First-principles data

Task: estimate the DFT-r2SCAN result for Ir2TaScLa (I-4m2).
Answer: maximum ρλ over the transport axes 25.3 ×10⁻¹⁶ Ω m²

Q: What does r2SCAN+rVV10 give for ZrS2 (R-3m)?
A: The m_h (∥ ab) is 2.0 m_e and the m_h* (∥ c) is 0.43 m_e.

Q: What does DFT-r2SCAN give for Pd12Mn3Mg (P4/mmm)?
A: The net spin moment is 0.0 μB/atom.

Task: estimate the DFT-PBEsol result for YCd2AsO6 (R3).
Answer: ε_s 21

Task: estimate the DFT-r2SCAN result for NbW2Mo3 (Cmmm) (remark: metallic, and in good metals electrons carry most of the heat).
Answer: Pugh's ratio B/G 2.18, longitudinal speed of sound 5.82 km/s, speed of sound (transverse waves) 3.11 km/s, mean acoustic wave velocity 3.47 km/s, Debye temperature 410 K and κ_min 1.1 W m⁻¹ K⁻¹

Q: What does DFT-r2SCAN give for SnCo8Sc3 (P3m1)?
A: The mean atomic volume is 14 Å3/atom.

Q: What does DFT-r2SCAN give for Ba2SrCrN4 (Pmmn)?
A: The hole mass along the b-axis is 0.60 m_e, the m_h* (∥ c) is 4.6 m_e and the effective mass of holes in the a direction is 6.7 m_e.

Q: What does DFT-r2SCAN give for the (110) surface of NbIn4 (Im-3m)?
A: The surface energy γ is 0.8 J/m².

Q: What does DFT-r2SCAN give for AgBaO2 (P4/mmm)?
A: The ratio of absorption cross-section to particle volume for a small sphere suspended in water at wavelengths of 400 to 700 nm is 26 μm²/μm³ and the ratio of absorption cross-section to particle volume for a small sphere suspended in water at wavelengths of 700 to 1350 nm is 15 μm²/μm³.

Task: estimate the DFT-r2SCAN result for TiCa4SiO8 (Cmmm).
Answer: calculated E_g (direct) 3.213 eV

Task: estimate the DFT-r2SCAN result for AlPt2Y6 (Immm).
Answer: maximum ρλ over the transport axes 41.9 ×10⁻¹⁶ Ω m²

Task: estimate the r2SCAN+U result for ScInCrF6 (C2).
Answer: Curie-Weiss temperature θ_CW 0.52 K

Task: estimate the r2SCAN+D3(BJ)-ATM result for GaCaAsO (P63mc) (at the lattice parameters of CaAlAsO).
Answer: lowest zone-center optical phonon frequency (negative if imaginary) 63.75 cm⁻¹, mean clamped-ion dielectric constant 6.910, isotropically averaged refractive index n(λ → ∞) 2.629 and optical birefringence (extraordinary minus ordinary) -0.568

Q: What does r2SCAN+rVV10 give for CuC10O2N2H8S2 (P-1)?
A: The energy above hull (E_hull) is 350 meV/atom, the cohesive energy of the solid is 4.89 eV atom⁻¹ and the D_calc is 1.99 g cm⁻³.

Task: estimate the DFT-r2SCAN result for Ba2BO3Br (P-3m1).
Answer: ε_s 9

Q: What does DFT-r2SCAN give for MnPd5Sn (P4/mmm)?
A: The average QTAIM charge of Mn is 0.97 e, the average QTAIM charge of Pd is -0.36 e and the average QTAIM charge of Sn is 0.81 e.

Q: What does r2SCAN+U give for GaCrB2O6 (R-3)?
A: The ΔH_f is -2.5 eV atom⁻¹.

Q: What does DFT-r2SCAN give for In3AuLa2 (Pmm2)?
A: The net spin moment is 0.1 μB/atom.

Q: What does DFT (LDA) give for Fe3Mn (R-3m)?
A: The electronic density of states near the Fermi level (within about 0.2 eV) is 1.254 states/eV per atom, the Fermi velocity averaged over the Fermi surface is 2.633 10⁵ m/s, the degree of spin polarisation around E_F is 45.57 % and the maximum site-projected spin moment is 2.027 μ_B.

Q: What does DFT-r2SCAN give for In2AgCa8 (C2/m)?
A: The C44 is 24.2 GPa, the C55 is 10.1 GPa, the C66 is 20.6 GPa, the C15 is -3.6 GPa, the C25 is 1.4 GPa and the C35 is -1.1 GPa.

Task: estimate the DFT-r2SCAN result for a ZnTi3O(010) slab (Cmcm) (terminated by half a layer of O over Ti).
Answer: outward relaxation of surface O atoms relative to the slab center -0.19 angstrom

Task: estimate the DFT-HSE06 result for Sn2TiKCl8 (P2/m).
Answer: calculated E_gap 2.5 eV

Task: estimate the DFT-r2SCAN result for BeCd3Te4 (R3m).
Answer: average electron effective mass 0.12 m_e

Q: What does DFT-r2SCAN give for Tl3Dy (Pm-3m)?
A: The 5d orbital population per Dy atom (occupied states) is 2.2, the occupied Dy 5d band center relative to the Fermi level is -2.16 eV, the 6s orbital population per Tl atom (occupied states) is 1.4, the occupied Tl 6s band center relative to the Fermi level is -6.30 eV, the 6p orbital population per Tl atom (occupied states) is 1.8 and the occupied Tl 6p band center relative to the Fermi level is -2.92 eV.

Task: estimate the DFT-r2SCAN result for Pd2RhCa3 (Cmmm).
Answer: partial DOS of Ca 3d states at E_F per eV and Ca atom 0.24, partial DOS of Rh 4d states at E_F per eV and Rh atom 0.33 and partial DOS of Pd 4d states at E_F per eV and Pd atom 0.14

Q: What does CHGNet 0.3.0+D3(BJ) (machine-learned potential) give for MoKCs2BrF5 (I4mm) (+1.5% (001) biaxial strain)?
A: The lowest zone-center optical phonon frequency (negative if imaginary) is 30.80 cm⁻¹.

Task: estimate the r2SCAN with HSE06 band edges result for a Sn-on-Bi substitution in BiAgCa2S4 (Fmm2) (at the defect's most favorable μ limit).
Answer: formation energy (charge +1, Fermi level at VBM) -0.18 eV and formation energy (charge -1, Fermi level at VBM) 1.08 eV

Task: estimate the r2SCAN+rVV10 result for Li4MgSb2 (R3m).
Answer: mean atomic volume 20 Å3/atom

Q: What does DFT-r2SCAN give for Pd13La3B2 (P6/mmm)?
A: The density of electronic states at ε_F is 0.31 per eV per atom.

Q: What does r2SCAN+SOC give for HgCu2GeSe3S (Cm) (remark: The undoped crystal's own electrons and holes change the coefficient by 10 μV/K or more up to 10¹⁹ per cm³ at 300 K, up to 10²⁰ at 600 K and up to 10²⁰ at 900 K, and the second set's often at heavier doping and lower temperature too. Those values, of which some even have their sign reversed, hang on the gap, and on giving electrons and holes the same relaxation time. r2SCAN usually makes a gap too narrow. HSE06 gives these bands a gap of 0.58 eV)?
A: The intrinsic thermopower along the most conductive direction at 300 K is -51 μV/K, the intrinsic thermopower along the most conductive direction at 600 K is -40 μV/K, the intrinsic thermopower along the most conductive direction at 900 K is -48 μV/K, the S (undoped, second-best conducting axis, 300 K) is -93 μV/K, the S (undoped, second-best conducting axis, 600 K) is -73 μV/K and the S (undoped, second-best conducting axis, 900 K) is -85 μV/K.

Task: estimate the r2SCAN with HSE06 band edges result for a ZrNi2Si2 contact on SiGe(110) (remark: this method failed its lab check).
Answer: E_c − E_F at the interface 0.71 eV and E_F − E_v at the interface 0.32 eV

Task: estimate the DFT-r2SCAN result for Pm2CN2S2 (C2/m).
Answer: carbon electric field gradient (V_zz) -4.43 ×10²¹ V/m², asymmetry parameter of the electric field gradient at C 0.01, nitrogen electric field gradient (V_zz) 1.17 ×10²¹ V/m², asymmetry parameter of the electric field gradient at N 0.13, magnitude of the N quadrupole coupling constant 0.580 MHz and highest ν_NQR(N) 0.453 MHz